Na3Dy3SnSe8 (#166) / r2SCAN+rVV10 / electron density-of-states effective mass: 0.26 m_0 / effective conduction band density of states (300 K): 3.3e+18 cm^-3 / gap to the next-higher conduction band: 2.05 eV / valence-band hole effective mass: 0.78 m_0 / density-of-states mass m_d* for holes: 1.7 m_0 / effective valence band density of states (300 K): 5.6e+19 cm^-3
CsCeGeS4 (#11) / r2SCAN+rVV10 / electron density-of-states effective mass: 28 m_0 / effective conduction band density of states (300 K): 3.7e+21 cm^-3 / splitting between the lowest CB and the next like-spin CB: 0.01 eV / density-of-states mass m_d* for holes: 22 m_0 / effective valence band density of states (300 K): 2.6e+21 cm^-3 / ΔE to next VB (same spin): 0.02 eV
C12H24MnN10O10 (#2) / r2SCAN+rVV10 / electron density-of-states effective mass: 12 m_0 / effective conduction band density of states (300 K): 1.1e+21 cm^-3 / splitting between the lowest CB and the next like-spin CB: 0.26 eV / spin splitting between the conduction band edges: 0.00 eV / density-of-states mass m_d* for holes: 9.6 m_0 / effective valence band density of states (300 K): 7.5e+20 cm^-3
(NH4)2Cu2P6O18·8H2O (#2) / r2SCAN+rVV10 / electron density-of-states effective mass: 11 m_0 / effective conduction band density of states (300 K): 8.9e+20 cm^-3 / splitting between the lowest CB and the next like-spin CB: 0.24 eV / spin splitting between the conduction band edges: 2.96 eV / density-of-states mass m_d* for holes: 12 m_0 / effective valence band density of states (300 K): 1.1e+21 cm^-3
K3RuCl2F6 (#164) / DFT-r2SCAN / electron density-of-states effective mass: 43 m_0 / effective conduction band density of states (300 K): 7.2e+21 cm^-3 / splitting between the lowest CB and the next like-spin CB: 0.00 eV / valence-band hole effective mass: 19 m_0 / density-of-states mass m_d* for holes: 18 m_0 / effective valence band density of states (300 K): 1.9e+21 cm^-3
Pb2MoO5 (#12) / DFT-r2SCAN / electron density-of-states effective mass: 1.3 m_0 / effective conduction band density of states (300 K): 3.5e+19 cm^-3 / gap to the next-higher conduction band: 0.17 eV / valence-band hole effective mass: 2.3 m_0 / density-of-states mass m_d* for holes: 4.3 m_0 / effective valence band density of states (300 K): 2.2e+20 cm^-3
YSeF (#194) / DFT-r2SCAN / electron density-of-states effective mass: 1.6 m_0 / effective conduction band density of states (300 K): 4.9e+19 cm^-3 / gap to the next-higher conduction band: 0.05 eV / valence-band hole effective mass: 0.73 m_0 / density-of-states mass m_d* for holes: 1.3 m_0 / effective valence band density of states (300 K): 3.7e+19 cm^-3
Ce2O(AsO4)2 (Cmce) / DFT-r2SCAN / electron density-of-states effective mass: 24 m_0 / effective conduction band density of states (300 K): 2.9e+21 cm^-3 / gap to the next-higher conduction band: 0.00 eV / valence-band hole effective mass: 7.2 m_0 / density-of-states mass m_d* for holes: 9.4 m_0 / effective valence band density of states (300 K): 7.2e+20 cm^-3
HgZn2Te3 (#9) / r2SCAN+rVV10 / electron density-of-states effective mass: 0.078 m_0 / effective conduction band density of states (300 K): 5.5e+17 cm^-3 / gap to the next-higher conduction band: 0.51 eV / valence-band hole effective mass: 0.51 m_0 / density-of-states mass m_d* for holes: 1.2 m_0 / effective valence band density of states (300 K): 3.2e+19 cm^-3
ZnFeSnO4 (#91) / r2SCAN+U / electron density-of-states effective mass: 0.29 m_0 / effective conduction band density of states (300 K): 3.9e+18 cm^-3 / splitting between the lowest CB and the next like-spin CB: 2.18 eV / valence-band hole effective mass: 6.5 m_0 / density-of-states mass m_d* for holes: 5.2 m_0 / effective valence band density of states (300 K): 3e+20 cm^-3
RbCaTiCl6 (#15) / r2SCAN+U+rVV10 / electron density-of-states effective mass: 9.3 m_0 / effective conduction band density of states (300 K): 7.2e+20 cm^-3 / splitting between the lowest CB and the next like-spin CB: 0.00 eV / spin splitting between the conduction band edges: 0.64 eV / valence-band hole effective mass: 20 m_0 / density-of-states mass m_d* for holes: 7.0 m_0
Ba2CuNpS5 (Cmc21) / r2SCAN+rVV10 / electron density-of-states effective mass: 8.1 m_0 / effective conduction band density of states (300 K): 5.7e+20 cm^-3 / splitting between the lowest CB and the next like-spin CB: 0.00 eV / valence-band hole effective mass: 3.0 m_0 / density-of-states mass m_d* for holes: 5.5 m_0 / effective valence band density of states (300 K): 3.2e+20 cm^-3
Li2HfCl6 (#163) / r2SCAN+rVV10 / electron density-of-states effective mass: 12 m_0 / effective conduction band density of states (300 K): 1e+21 cm^-3 / gap to the next-higher conduction band: 0.00 eV / valence-band hole effective mass: 1.7 m_0 / density-of-states mass m_d* for holes: 3.5 m_0 / effective valence band density of states (300 K): 1.7e+20 cm^-3
AgIn2PSe2 (#119) / r2SCAN+rVV10 / electron density-of-states effective mass: 0.062 m_0 / effective conduction band density of states (300 K): 3.9e+17 cm^-3 / gap to the next-higher conduction band: 1.69 eV / valence-band hole effective mass: 0.65 m_0 / density-of-states mass m_d* for holes: 1.5 m_0 / effective valence band density of states (300 K): 4.5e+19 cm^-3
RbK2SbCl6 (#146) / r2SCAN+rVV10 / electron density-of-states effective mass: 4.4 m_0 / effective conduction band density of states (300 K): 2.3e+20 cm^-3 / gap to the next-higher conduction band: 0.06 eV / valence-band hole effective mass: 12 m_0 / density-of-states mass m_d* for holes: 10 m_0 / effective valence band density of states (300 K): 8.2e+20 cm^-3
BaInCrF6 (#156) / r2SCAN+U / electron density-of-states effective mass: 6.3 m_0 / effective conduction band density of states (300 K): 3.9e+20 cm^-3 / splitting between the lowest CB and the next like-spin CB: 0.08 eV / spin splitting between the conduction band edges: 0.83 eV / valence-band hole effective mass: 2.5 m_0 / density-of-states mass m_d* for holes: 2.6 m_0